Simulation summary

CaTeO3 [Pca21]
functional: r2SCAN+rVV10 shifted to the HSE06 gap
direct-transition absorption onset at α = 1 × 10⁴ cm⁻¹: 5.02 eV
calculated onset energy in excess of the band gap E$_g$: 0.22 eV
direct-transition absorption onset at α = 10 × 10⁴ cm⁻¹: 5.34 eV
589 nm absorption coefficient due to k-conserving transitions: 0.00 per μm
theoretical maximum power conversion efficiency of a 0.5 μm thick solar cell from direct absorption: 0.0 %

C$_2$H$_6$SeSCl$_2$ [Cm]
functional: r2SCAN+rVV10
magnetization M: 0.0 μB/atom

HfNb$_5$Ta$_2$ [P4/mmm]
functional: isotropic Eliashberg theory in r2SCAN
superconducting T$_c$ within the isotropic approximation to Eliashberg theory: 16.5 K

F$_6$LiScSr [P-31c]
functional: r2SCAN + spin-orbit coupling
spin splitting of the valence band: 0.00 meV
coefficient α of the SOC-induced valence-band spin splitting: 0.00 eV Å
CB spin splitting: 0.00 meV
k-linear conduction-band spin-splitting coefficient: 0.00 eV Å

Na2CsNbO4 [I-42m], -2% biaxial strain in the (001) plane
functional: PET-OMAD-S (machine-learned potential)
remark: without LO-TO splitting
top zone-centre optical mode: 792 cm⁻¹

CaGeSi [P2/m]
functional: r²SCAN
absorption cross section per particle volume (C$_{abs}$/V) for a small sphere immersed in water, 400 to 700 nm: 7.2 μm²/μm³
absorption cross section per particle volume (C$_{abs}$/V) for a small sphere immersed in water, 700 to 1350 nm: 1.4 μm²/μm³

SrMg2N2 [P-3m1]
functional: r²SCAN
Sr RMS displacement per axis at 298 K: 0.079 angstrom
Mg RMS displacement per axis at 298 K: 0.074 angstrom
N RMS displacement per axis at 298 K: 0.074 angstrom

KGdTeSe [R3m]
functional: r2SCAN+rVV10
energy above hull (E$_{hull}$): 13 meV per atom
cohesive energy: 4.42 eV atom⁻¹
crystallographic density D$_x$: 5.20 g/cm3
formation energy with SOC: -1.814 eV atom⁻¹

FeGa$_5$Hf [P4/mmm], -2.4% uniaxial strain along [100]
functional: PBEsol
frequency of the lowest Γ-point optical mode (negative values denote imaginary frequencies): 96.55 cm⁻¹

ordered Ga$_{0.5}$Al$_{0.5}$F$_2$(11-1) [Cc]
functional: r²SCAN
surface energy σ: 0.7 J/m2

Mo$_2$O$_7$Zn(100) [Pa-3]
functional: r²SCAN
surface ionization energy: 8.7 eV

CdGe$_2$P$_4$Zn [I-4]
functional: r2SCAN+rVV10
enthalpy of formation: -0.2 eV atom⁻¹

Al$_5$HfNi [P4/mmm]
functional: PBEsol+DMFT
largest paramagnetic-state d-shell local moment at long times: 0.023 μ_B
instantaneous d-shell moment (maximum over sites): 0.935 μ_B

GeO$_5$SnSr [C2/c], Bi-on-Ge substitution, 1 in 4
functional: PBEsol
calculated electronic gap between occupied and empty levels: 0.000 eV

tetragonal AgGaS$_2$, +3.6% biaxial strain in the (100) plane, other dimensions held
functional: r²SCAN
strong-absorption edge at α = 10 × 10⁴ cm⁻¹: 2.747 eV
reflectance at 589 nm: 22.19 %
index of refraction at 589 nm: 2.767
optical extinction coefficient at a wavelength of 589 nm: 0.189
index of refraction at 193 nm: 2.464
optical extinction coefficient at a wavelength of 193 nm: 1.486
measured: unstrained AgGaS2 (chalcopyrite, I-42d): refractive index 2.4 (mid-infrared)

F$_{18}$Mn$_7$ [P-1]
functional: r2SCAN+U
energy above hull (E$_{hull}$): 48 meV per atom
crystallographic density D$_x$: 3.20 g/cm3